When tetragonal KOsP in P4/nmm is calculated with r2SCAN+rVV10, the net spin moment (with spin-orbit coupling) is 0.12 μB per formula unit.

We ran r²SCAN on Pd8Pt2Zn in C2/m and found that its net spin moment (with spin-orbit coupling) is 0.00 μB per formula unit.

We ran r2SCAN+rVV10 on tetragonal Ba₇PdBi₂O₂ in I4/mmm and found that its net spin moment (with spin-orbit coupling) is 0.52 μB per formula unit.

We ran r2SCAN+rVV10 on monoclinic Ta₄WSe₁₀ in Cm and found that its net spin moment (with spin-orbit coupling) is 1.66 μB per formula unit.

We ran r2SCAN+rVV10 on monoclinic Sr₃PtI₃ in P2₁/m and found that its net spin moment (with spin-orbit coupling) is 0.58 μB per formula unit.

We ran r²SCAN on monoclinic TlV₃S₅ in C2/m and found that its net spin moment (with spin-orbit coupling) is 2.00 μB per formula unit.

We ran r²SCAN on orthorhombic Ba₆Ge₂Bi in Immm and found that its net spin moment (with spin-orbit coupling) is 0.78 μB per formula unit.

When monoclinic Co₇Sn₈ in P2/m is calculated with r²SCAN, the net spin moment (with spin-orbit coupling) is 6.25 μB per formula unit.

When rhombohedral SrBiF₆ in R3̄m is calculated with r2SCAN+rVV10, the net spin moment (with spin-orbit coupling) is 0.88 μB per formula unit.

When tetragonal V₅Mo₄Au in P4/mmm is calculated with r²SCAN, the net spin moment (with spin-orbit coupling) is 1.98 μB per formula unit.